Calculated properties

Compound & System & Functional & Cell volume per atom [Å3/atom] \\
\hline
wurtzite-derived Zn2PN3 & ε_biax = +1% in the (001) plane & PET-OMAD-S (machine-learned potential) & 10.6 \\